Computed values

## Li2CaGeO4 [I-42m], N on O's site, in the growth that favours it most
r2SCAN with HSE06 band edges results
formation energy (E$_F$ = E$_g$/2): 2.59 eV

## chalcopyrite ZnGeAs2 [I-42d], Ge on Zn's site, in the growth that favours it most
r2SCAN with HSE06 band edges results
formation energy (E$_F$ = E$_g$/2): 1.12 eV